We ran HSE06 on InGa3As4 (Pm) and found that its mean distance between the arsenic site and the 4 closest atoms is 2.509 Å.